Calculated properties

Q: What does r2SCAN+rVV10 shifted to the HSE06 gap give for C8H5BF3IO4 (P-1)?
A: The lowest photon energy with direct absorption coefficient α_dir ≥ 1 μm⁻¹ is 4.90 eV, the calculated absorption onset relative to the band gap is 0.56 eV, the lowest photon energy with direct absorption coefficient α_dir ≥ 10 μm⁻¹ is 5.12 eV, the optical absorption coefficient for vertical transitions at a wavelength of 589 nm is 0.00 per μm and the ideal solar cell efficiency η (thickness L = 0.5 μm, direct absorption) is 0.0 %.

Q: What does r2SCAN shifted to the HSE06 gap give for TbLaLi2O2Se2 (P4mm) (remark: 4f levels left out)?
A: The lowest photon energy with direct absorption coefficient α_dir ≥ 1 μm⁻¹ is 4.03 eV, the calculated absorption onset relative to the band gap is 0.54 eV, the lowest photon energy with direct absorption coefficient α_dir ≥ 10 μm⁻¹ is 4.44 eV, the optical absorption coefficient for vertical transitions at a wavelength of 589 nm is 0.00 per μm and the ideal solar cell efficiency η (thickness L = 0.5 μm, direct absorption) is 0.5 %.